First-principles data

Formula	Space group	Theory	Result
RaY2F8	C2/m	r²SCAN	mh* along b 13 mₑ; hole effective mass at 14 degrees from the direction perpendicular to the bc plane 18 mₑ; valence-band hole effective mass at an angle of 14° to c 29 mₑ
Ga3Al2P2Sb3	R3m	mBEEF	calculated smallest direct gap 0.560 eV